DFT results

Formula & Symmetry & Method & Remark & Result & observed \\
\hline
Hf2ON2 & P1 & r2SCAN & - & formation energy relative to the convex hull 0.0 meV per atom; cohesive energy (E_coh) 7.50 eV atom⁻¹; density 10.49 g cm⁻³; formation energy per atom including spin-orbit coupling -2.466 eV atom⁻¹ & - \\
RbPaSnS4 & Imma & r2SCAN+rVV10 & - & formation energy relative to the convex hull 99 meV per atom; cohesive energy (E_coh) 4.69 eV atom⁻¹; density 4.51 g cm⁻³; formation energy per atom including spin-orbit coupling -1.343 eV atom⁻¹ & - \\
RbLiMn2Cl6 & C2/c & r2SCAN+U+rVV10 & - & formation energy relative to the convex hull 100 meV per atom; density 2.46 g cm⁻³ & - \\
NdTa7O19 & P-6c2 & r2SCAN & 4f levels left out & formation energy relative to the convex hull 0.0 meV per atom; density 8.47 g cm⁻³; formation energy per atom including spin-orbit coupling -3.177 eV atom⁻¹ & - \\
C12H17BO4S & P-1 & r2SCAN+rVV10 & - & formation energy relative to the convex hull 194 meV per atom; cohesive energy (E_coh) 4.71 eV atom⁻¹; density 1.41 g cm⁻³ & - \\
Ra3Tc2O8 & R-3m & r2SCAN & - & formation energy relative to the convex hull 23 meV per atom; cohesive energy (E_coh) 5.37 eV atom⁻¹; density 7.15 g cm⁻³; formation energy per atom including spin-orbit coupling -2.315 eV atom⁻¹ & - \\
Tl2UF7 & C2/c & r2SCAN+U & - & formation energy relative to the convex hull 0.0 meV per atom; density 7.22 g cm⁻³ & - \\
TlAg2CaCl8 & P2/m & r2SCAN+rVV10 & - & formation energy relative to the convex hull 31 meV per atom; cohesive energy (E_coh) 3.03 eV atom⁻¹; density 4.01 g cm⁻³; formation energy per atom including spin-orbit coupling -1.242 eV atom⁻¹ & - \\
Rb2LuScS4 & P-3m1 & r2SCAN+rVV10 & - & formation energy relative to the convex hull 4 meV per atom; cohesive energy (E_coh) 4.92 eV atom⁻¹; density 4.34 g cm⁻³ & - \\
DyPaS4 & P2/m & r2SCAN+rVV10 & 4f levels left out & formation energy relative to the convex hull 58 meV per atom; density 5.43 g cm⁻³ & - \\
KCeHgCl6 & P-31c & r2SCAN+rVV10 & - & formation energy relative to the convex hull 78 meV per atom; cohesive energy (E_coh) 3.50 eV atom⁻¹; density 3.52 g cm⁻³; formation energy per atom including spin-orbit coupling -1.953 eV atom⁻¹ & - \\
C12H11HgI2N9O & P-1 & r2SCAN+rVV10 & - & formation energy relative to the convex hull 252 meV per atom; cohesive energy (E_coh) 4.70 eV atom⁻¹; density 2.78 g cm⁻³; formation energy per atom including spin-orbit coupling -0.032 eV atom⁻¹ & - \\
Ba2PdHfO6 & Fm-3m & r2SCAN & - & formation energy relative to the convex hull 25 meV per atom; cohesive energy (E_coh) 5.79 eV atom⁻¹; density 7.99 g cm⁻³; formation energy per atom including spin-orbit coupling -2.635 eV atom⁻¹ & - \\
PbTiO3 & P21/c & r2SCAN & - & formation energy relative to the convex hull 123 meV per atom; cohesive energy (E_coh) 5.63 eV atom⁻¹; density 6.37 g cm⁻³; formation energy per atom including spin-orbit coupling -2.360 eV atom⁻¹ & PbTiO3 (P4mm): density 7.78 g/cm³ (ceramic); PbTiO3 (macedonite, P4mm): formation enthalpy -1198.7 kJ/mol (298.15 K) \\
CuInI2Br2 & P1 & r2SCAN+rVV10 & - & formation energy relative to the convex hull 43 meV per atom; cohesive energy (E_coh) 2.71 eV atom⁻¹; density 4.87 g cm⁻³; formation energy per atom including spin-orbit coupling -0.598 eV atom⁻¹ & - \\
MgFe2O(PO4)2 & Pnma & r2SCAN+U & - & formation energy relative to the convex hull 41 meV per atom; density 3.57 g cm⁻³ & - \\
Cs2NaYAt6 & Fm-3m & r2SCAN+rVV10 & - & formation energy relative to the convex hull 24 meV per atom; density 5.66 g cm⁻³; formation energy per atom including spin-orbit coupling -1.300 eV atom⁻¹ & - \\
ScB12H12 & C2/c & r2SCAN & - & formation energy relative to the convex hull 0.0 meV per atom; cohesive energy (E_coh) 4.53 eV atom⁻¹; density 1.31 g cm⁻³ & - \\
Tl2AgVCl6 & C2/m & r2SCAN+U+rVV10 & - & formation energy relative to the convex hull 20 meV per atom; density 4.90 g cm⁻³; formation energy per atom including spin-orbit coupling -1.155 eV atom⁻¹ & - \\
TlRhF6 & C2/m & r2SCAN+rVV10 & - & formation energy relative to the convex hull 72 meV per atom; cohesive energy (E_coh) 3.56 eV atom⁻¹; density 6.59 g cm⁻³; formation energy per atom including spin-orbit coupling -1.861 eV atom⁻¹ & - \\
Sc2CI2 & P-3m1 & r2SCAN+rVV10 & - & formation energy relative to the convex hull 24 meV per atom; cohesive energy (E_coh) 4.91 eV atom⁻¹; density 5.11 g cm⁻³; formation energy per atom including spin-orbit coupling -1.093 eV atom⁻¹ & - \\
C6H7ClO3 & Pnma & r2SCAN+rVV10 & - & formation energy relative to the convex hull 224 meV per atom; cohesive energy (E_coh) 4.71 eV atom⁻¹; density 1.60 g cm⁻³ & - \\
TlCrMo2O8 & P-3m1 & r2SCAN+U & - & formation energy relative to the convex hull 6 meV per atom; density 4.69 g cm⁻³; formation energy per atom including spin-orbit coupling -1.923 eV atom⁻¹ & - \\
TaBr4F6 & P21/c & r2SCAN+rVV10 & - & formation energy relative to the convex hull 0.0 meV per atom; cohesive energy (E_coh) 3.82 eV atom⁻¹; density 4.68 g cm⁻³; formation energy per atom including spin-orbit coupling -2.044 eV atom⁻¹ & - \\
Cs2TbDyS4 & P-3m1 & r2SCAN+rVV10 & 4f levels left out & formation energy relative to the convex hull 0.0 meV per atom; density 5.19 g cm⁻³ & - \\
Cs3P2Cl9 & P-3m1 & r2SCAN+rVV10 & - & formation energy relative to the convex hull 0.0 meV per atom; cohesive energy (E_coh) 3.03 eV atom⁻¹; density 3.23 g cm⁻³ & - \\
C2H2K2N8O5 & Pnna & r2SCAN+rVV10 & - & formation energy relative to the convex hull 593 meV per atom; cohesive energy (E_coh) 4.28 eV atom⁻¹; density 2.19 g cm⁻³ & - \\
NaTlAgCl3 & P21/m & r2SCAN+rVV10 & - & formation energy relative to the convex hull 50 meV per atom; cohesive energy (E_coh) 3.06 eV atom⁻¹; density 4.78 g cm⁻³; formation energy per atom including spin-orbit coupling -1.268 eV atom⁻¹ & - \\
CsRbIn2Br8 & I-4 & r2SCAN+rVV10 & - & formation energy relative to the convex hull 37 meV per atom; cohesive energy (E_coh) 2.92 eV atom⁻¹; density 3.93 g cm⁻³ & - \\
Bi2MgS4 & Fd-3m & r2SCAN+rVV10 & - & formation energy relative to the convex hull 63 meV per atom; cohesive energy (E_coh) 3.49 eV atom⁻¹; density 5.24 g cm⁻³; formation energy per atom including spin-orbit coupling -0.644 eV atom⁻¹ & - \\
Li3NbO4 & P2/c & r2SCAN & - & formation energy relative to the convex hull 6 meV per atom; cohesive energy (E_coh) 5.44 eV atom⁻¹; density 3.97 g cm⁻³ & - \\
LaCuZnP2 & P3m1 & r2SCAN & - & formation energy relative to the convex hull 0.0 meV per atom; cohesive energy (E_coh) 4.13 eV atom⁻¹; density 5.66 g cm⁻³ & - \\